Calculated properties

Within r²SCAN+rVV10, Cl$_6$HgPaRb$_2$ (R3) is found to have a conventional cell volume (hexagonal axes, 30 atoms) of 1175 Å³ and a volume per atom of 39.16 Å³.
Cu$_2$S$_3$Zr (C2/m) was studied in r²SCAN+D3(BJ)-ATM, where its unit-cell volume (24 atoms) equals 442.1 Å³ and its volume per atom equals 18.42 Å³.
Al$_6$MnSi$_2$ (P$\bar{6}$2m) was studied in MACE-MPA-0 (machine-learned potential), where its volume of the conventional unit cell (9 atoms) equals 134.7 Å³.
Within PET-OMat-S (machine-learned potential), Ag$_5$Al$_4$La$_2$Pt (Cmmm) is found to have a cell volume (24 atoms) of 484.7 Å³.
ordered Cs$_{0.5}$Rb$_{0.5}$CuH$_2$ (F$\bar{4}$3m) was studied in r²SCAN-L, where its unit-cell volume equals 491.6 Å³, its number of atoms in the cell equals 32 and its volume per atom equals 15.36 Å³.
Se (Pm$\bar{3}$m) was studied in PBEsol, where its volume of the unit cell (1 atom) equals 21.56 Å³ and its volume per atom equals 21.56 Å³.
Within LDA, ordered In$_{0.5}$Ga$_{0.5}$P$_{0.5}$Sb$_{0.5}$ (Cc) is found to have a unit cell volume (16 atoms) of 415.8 Å³ and a volume per atom of 25.99 Å³.
Within r²SCAN+rVV10, CdHg$_4$O$_5$ (C2) is found to have a unit cell volume of 315.8 Å³ and a number of formula units Z of 2.
Be$_3$O$_4$Zn (I$\bar{4}$2m) was studied in r²SCAN+rVV10, where its cell volume V equals 126.0 Å³, its number of formula units Z equals 2 and its volume per atom equals 7.877 Å³.
HTeTl (P$\bar{1}$) was studied in LDA, where its unit-cell volume (6 atoms) equals 155.4 Å³.
antiperovskite AlNTi$_3$ was studied in r2SCAN, where its cell volume V (5 atoms) equals 69.50 Å³.
oP10-B$_4$Cr was studied in r2SCAN, where its unit-cell volume equals 72.91 Å³ and its number of atoms in the cell equals 10.
Within r2SCAN, Cd$_2$Li$_2$O$_9$W$_2$ (P$\bar{3}$c1) is found to have a cell volume (30 atoms) of 354.0 Å³ and a volume per atom of 11.80 Å³.
Within PET-MAD-S 1.6 (machine-learned potential), MgRu$_2$V (P4/mmm) is found to have a volume of the unit cell of 56.32 Å³ and a number of formula units Z of 1.
Within HSE06, B$_{32}$Hf$_2$Lu$_6$Re$_3$V$_5$ (Pm) is found to have a unit cell volume of 463.2 Å³, a number of atoms in the cell of 48 and a volume per atom of 9.650 Å³.
ordered Na$_{0.5}$Li$_{0.5}$CO$_2$ (P1) was studied in HSE06, where its volume of the unit cell (8 atoms) equals 94.40 Å³ and its volume per atom equals 11.80 Å³.